In$_2$S$_3$ in P6$_1$ by r2SCAN+rVV10 and r2SCAN → Fröhlich coupling constant α for electrons 0.775, polaron binding energy for electrons 26 meV, electron polaron effective mass 0.25 m₀, Frohlich coupling strength for holes 2.67, hole polaron binding energy 93 meV
Pd$_6$Au$_3$Al in P2$_1$/m by r2SCAN → Fermi-level DOS projected onto Pd 4d orbitals (per eV per Pd atom) 0.52, Fermi-level DOS projected onto Au 5d orbitals (per eV per Au atom) 0.18, Fermi-level DOS projected onto Al 3p orbitals (per eV per Al atom) 0.21
In4Sn3O12 in P1, Mg on In's site, site 1a at 0.53 0.29 0.18 by HSE06 → transition level ε(0/−) measured from the VBM 0.92 eV, transition level ε(0/−) measured down from the CBM 1.82 eV
AgCdGaTe$_3$ in I$\bar{4}$2d, neutral missing Cd atom, cadmium-rich environment by r2SCAN+rVV10 → defect formation energy 1.9 eV
InAsO3 in Pnma by r2SCAN → density of states effective mass for electrons 1.4 m₀, N$_C$ (300 K) 3.9e+19 cm⁻³, splitting between the lowest and second-lowest conduction bands 0.80 eV, effective mass of a hole (m*$_h$) 2.7 m₀, effective hole mass for density of states calculations 4.1 m₀, effective density of states in the valence band at 300 K 2.1e+20 cm⁻³
Sn$_2$TeSe$_6$ in C2/m, (10$\bar{1}$)-oriented surface, terminated by half a plane of Se, with half a plane of Se, Sn, Se and Sn beneath, from the bulk band edges by r2SCAN+rVV10 → conduction band minimum below the vacuum level 5.5 eV
diamond-cubic Ge in Fd-3m, Ga on Ge's site next to P on Ge's site by HSE06 → spin magnetic moment in the 0 charge state 0 μB
SrPdSi in P2$_1$3, p-type carriers by HSE06 + spin-orbit coupling → maximum power factor divided by relaxation time at 300 K 1.4 ×10¹⁰ W/(m K² s), maximum power factor divided by relaxation time at 600 K 5.6 ×10¹⁰ W/(m K² s), maximum power factor divided by relaxation time at 900 K 12 ×10¹⁰ W/(m K² s)
HfCoCuAl in P$\bar{3}$m1 by r2SCAN → main component V$_{zz}$ of the EFG tensor at Hf -11.0 ×10²¹ V/m², Hf-site field-gradient asymmetry parameter 0.08, magnitude of the Hf quadrupole coupling constant 895 MHz, highest zero-field quadrupole resonance frequency of the Hf nuclei 192 MHz, main component V$_{zz}$ of the EFG tensor at Co -3.66 ×10²¹ V/m², Co-site field-gradient asymmetry parameter 0.25
P63/mmc Ru(0001) on P42/mnm Bi2MgO6(101) by r2SCAN+rVV10 (remark: this method failed a lab check: work of separation) → work of separation W$_{sep}$ 4.30 J/m2
Mo$_2$GaC in C2/m by LDA → near-Fermi-level density of states (DOS, window half-width ≈ 0.2 eV) 0.908 states/eV per atom, mean Fermi velocity ⟨v$_F$⟩ 3.471 10⁵ m/s
Zr$_5$Si$_3$S in P6$_3$/mcm by r2SCAN → ε″ (interband, 0.5 eV) 52, ε″ (interband, 0.75 eV) 47, ε″ (interband, 1 eV) 31, ε″ (interband, 1.25 eV) 26, ε″ (interband, 1.5 eV) 21, ε″ (interband, 2 eV) 20